Computed values

Task: estimate the DFT-PBEsol result for Co4Pd [P-3m1].
Answer: unit cell volume 113.9 Å³ and number of atoms in the cell 10

Task: estimate the DFT-r2SCAN result for InY2Zn [P4/mmm].
Answer: unit cell volume (4 atoms) 98.05 Å³

Q: What does DFT-PBEsol give for La4PtNi2Pd [Pmm2]?
A: The unit cell volume is 185.5 Å³ and the number of atoms in the cell is 8.

Task: estimate the r²SCAN+rVV10 result for MnNb2S6Ta [P6322].
Answer: unit cell volume 1085 Å³ and number of formula units Z 6